We ran r²SCAN+rVV10 on RaO (F-43m) and found that its total spin moment per formula unit is 0.00 μB.
We ran LDA on Mn3FeRu2As3 (Amm2) (remark: another spin order may be lower) and found that its magnetic moment is 12.10 μB per formula unit.